First-principles data

rev-vdW-DF2 predicts that As1 Se1 (P21/c) has a unit cell volume of 831.9 Å³ and a number of formula units Z of 16.

r2SCAN+rVV10 predicts that Au(TeO3)Br (P-1) has a unit cell volume (Z = 4) of 454.8 Å³ and a volume per atom of 18.95 Å³.